Simulation summary

Al1 Cu2 In1 Se4 in No. 121 was studied in r2SCAN+SOC (remark: The undoped crystal's own electrons and holes change the coefficient by 10 μV/K or more up to 10¹⁹ per cm³ at 600 K and up to 10¹⁹ at 900 K, and the second set's often at heavier doping and lower temperature too. Those values, of which some even have their sign reversed, hang on the gap, and on giving electrons and holes the same relaxation time. r2SCAN usually makes a gap too narrow. HSE06 gives these bands a gap of 1.14 eV), where its S (undoped, 300 K) equals -518 uV/K, its S (undoped, 600 K) equals -246 uV/K and its S (undoped, 900 K) equals -160 uV/K.

PbS3 in P21/m was studied in r2SCAN+SOC (remark: The undoped crystal's own electrons and holes change the coefficient by 10 μV/K or more up to 10¹⁸ per cm³ at 600 K and up to 10¹⁹ at 900 K, and the second set's often at heavier doping and lower temperature too. Those values hang on the gap, and on giving electrons and holes the same relaxation time. r2SCAN usually makes a gap too narrow. HSE06 gives these bands a gap of 0.60 eV), where its S (undoped, 300 K) equals -65 uV/K, its S (undoped, 600 K) equals -29 uV/K and its S (undoped, 900 K) equals -12 uV/K.

Within r2SCAN+SOC, BaAg2GeTe3S in P1 (remark: The undoped crystal's own electrons and holes change the coefficient by 10 μV/K or more up to 10¹⁹ per cm³ at 600 K and up to 10¹⁹ at 900 K, and the second set's often at heavier doping and lower temperature too. Those values, of which some even have their sign reversed, hang on the gap, and on giving electrons and holes the same relaxation time. r2SCAN usually makes a gap too narrow. HSE06 gives these bands a gap of 0.65 eV) is found to have a S (undoped, 300 K) of -40 uV/K, a S (undoped, 600 K) of -25 uV/K and a S (undoped, 900 K) of -23 uV/K.

chalcopyrite AgAlTe₂ was studied in r2SCAN+SOC, where its S (undoped, 900 K) equals -541 uV/K.

Ca3Al2Si2 in Immm was studied in r2SCAN+SOC (remark: The undoped crystal's own electrons and holes change the coefficient by 10 μV/K or more up to 10²¹ per cm³ at 300 K, up to 10²¹ at 600 K and up to 10²¹ at 900 K, and the second set's often at heavier doping and lower temperature too. Those values, of which some even have their sign reversed, hang on the overlap, and on giving electrons and holes the same relaxation time. r2SCAN can close a real gap. HSE06 gives these bands no gap), where its S (undoped, 300 K) equals 0 uV/K, its S (undoped, 600 K) equals -2 uV/K and its S (undoped, 900 K) equals -4 uV/K.

Cu2 O4 Sr1 in No. 88 was studied in r2SCAN+SOC (remark: The undoped crystal's own electrons and holes change the coefficient by 10 μV/K or more up to 10¹⁸ per cm³ at 600 K and up to 10¹⁹ at 900 K, and the second set's often at heavier doping and lower temperature too. Those values, of which some even have their sign reversed, hang on the gap, and on giving electrons and holes the same relaxation time. r2SCAN usually makes a gap too narrow. HSE06 gives these bands a gap of 2.30 eV; The holes are so heavy that they may hop rather than move in bands, which the calculation assumes), where its undoped thermopower at 600 K with ∇T along a equals -291 uV/K, its undoped thermopower at 900 K with ∇T along a equals -149 uV/K, its Seebeck coefficient along c at zero doping and T = 600 K equals -221 uV/K and its Seebeck coefficient along c at zero doping and T = 900 K equals -129 uV/K.

Na2OsO4 in P-62m was studied in HSE06+SOC (remark: The electrons are so heavy that they may hop rather than move in bands, which the calculation assumes), where its Seebeck coefficient along c at zero doping and T = 900 K equals 1032 uV/K.

LiYGa4 in P-6m2 was studied in r2SCAN+SOC (remark: The undoped crystal's own electrons and holes change the coefficient by 10 μV/K or more up to 10²⁰ per cm³ at 300 K, up to 10²⁰ at 600 K and up to 10²⁰ at 900 K, and the second set's often at heavier doping and lower temperature too. Those values, of which some even have their sign reversed, hang on the overlap, and on giving electrons and holes the same relaxation time. r2SCAN can close a real gap. HSE06 gives these bands no gap), where its undoped thermopower at 300 K with ∇T along a equals -11 uV/K, its undoped thermopower at 600 K with ∇T along a equals -22 uV/K, its undoped thermopower at 900 K with ∇T along a equals -30 uV/K, its Seebeck coefficient along c at zero doping and T = 300 K equals -21 uV/K, its Seebeck coefficient along c at zero doping and T = 600 K equals -36 uV/K and its Seebeck coefficient along c at zero doping and T = 900 K equals -44 uV/K.

Within r2SCAN+SOC, NbV3O10 in P-4m2 is found to have an undoped thermopower at 900 K with ∇T along a of -394 uV/K and a Seebeck coefficient along c at zero doping and T = 900 K of 960 uV/K.

In2TeSe in P-6m2 was studied in r2SCAN+SOC (remark: The undoped crystal's own electrons and holes change the coefficient by 10 μV/K or more up to 10¹⁸ per cm³ at 600 K and up to 10¹⁹ at 900 K, and the second set's often at heavier doping and lower temperature too. Those values, of which some even have their sign reversed, hang on the gap, and on giving electrons and holes the same relaxation time. r2SCAN usually makes a gap too narrow. HSE06 gives these bands a gap of 0.59 eV), where its undoped thermopower at 300 K with ∇T along a equals -497 uV/K, its undoped thermopower at 600 K with ∇T along a equals -276 uV/K and its undoped thermopower at 900 K with ∇T along a equals -200 uV/K.

Within r2SCAN+SOC, AgScSnS4 in Imma (remark: The undoped crystal's own electrons and holes change the coefficient by 10 μV/K or more up to 10¹⁹ per cm³ at 600 K and up to 10²⁰ at 900 K, and the second set's often at heavier doping and lower temperature too. Those values, of which some even have their sign reversed, hang on the gap, and on giving electrons and holes the same relaxation time. r2SCAN usually makes a gap too narrow. HSE06 gives these bands a gap of 0.92 eV) is found to have an undoped thermopower at 300 K with ∇T along a of -577 uV/K, an undoped thermopower at 600 K with ∇T along a of -256 uV/K, an undoped thermopower at 900 K with ∇T along a of -158 uV/K, an intrinsic S_bb(600 K) of -32 uV/K and an intrinsic S_bb(900 K) of -45 uV/K.

O7 Pt2 Y2 in No. 227 was studied in r2SCAN+SOC (remark: The holes are so heavy that they may hop rather than move in bands, which the calculation assumes), where its S (undoped, 900 K) equals -784 uV/K.